r²SCAN+rVV10 gives K2ZrI4Cl2 in C2/m an electron density of states mass of 3.4 m_e, an effective density of conduction states at 300 K of 1.6e+20 per cm³, a distance to the next conduction band of 0.31 eV, a hole mass of 0.96 m_e, a hole density of states mass of 1.5 m_e and an effective density of valence states at 300 K of 4.4e+19 per cm³.
r²SCAN+U predicts that KMnSn3O8 in Cm has an electron density of states mass of 0.59 m_e, an effective density of conduction states at 300 K of 1.1e+19 per cm³, a distance to the next conduction band of its spin of 1.64 eV, a distance to the conduction bottom of the other spin of 0.37 eV, a hole mass of 1.9 m_e and a hole density of states mass of 4.8 m_e.
r2SCAN meta-GGA gives CaTbCuSe2S in Cmcm an electron density of states mass of 0.73 m_e, an effective density of conduction states at 300 K of 1.6e+19 per cm³, a distance to the next conduction band of 0.38 eV, a hole mass of 0.98 m_e, a hole density of states mass of 1.0 m_e and an effective density of valence states at 300 K of 2.6e+19 per cm³.
r2SCAN meta-GGA gives Fr2Zr(PO4)2 in P-3m1 an electron density of states mass of 2.1 m_e, an effective density of conduction states at 300 K of 7.5e+19 per cm³, a distance to the next conduction band of 0.26 eV, a hole mass of 6.2 m_e, a hole density of states mass of 15 m_e and an effective density of valence states at 300 K of 1.5e+21 per cm³.
r²SCAN+U predicts that Na4Mn2(P2O7)F6 in P2/c has an electron density of states mass of 17 m_e, an effective density of conduction states at 300 K of 1.8e+21 per cm³, a distance to the next conduction band of its spin of 0.00 eV, a distance to the conduction bottom of the other spin of 0.27 eV, a hole mass of 30 m_e and a hole density of states mass of 14 m_e.
r²SCAN+rVV10 predicts that ordered Mg0.5Zn0.5Te in Pmc2_1 has an electron density of states mass of 0.18 m_e, an effective density of conduction states at 300 K of 2e+18 per cm³, a distance to the next conduction band of 0.30 eV, a hole mass of 0.94 m_e, a hole density of states mass of 1.2 m_e and an effective density of valence states at 300 K of 3.3e+19 per cm³.
r²SCAN+U gives Na2NiOsO6 in P21/c an electron density of states mass of 3.0 m_e, an effective density of conduction states at 300 K of 1.3e+20 per cm³, a distance to the next conduction band of its spin of 0.00 eV, a hole mass of 3.3 m_e, a hole density of states mass of 5.7 m_e and an effective density of valence states at 300 K of 3.4e+20 per cm³.
r²SCAN+rVV10 predicts that C14H15ClO2S in P-1 has an electron density of states mass of 4.0 m_e, an effective density of conduction states at 300 K of 2e+20 per cm³, a distance to the next conduction band of 0.08 eV, a hole mass of 18 m_e, a hole density of states mass of 9.0 m_e and an effective density of valence states at 300 K of 6.7e+20 per cm³.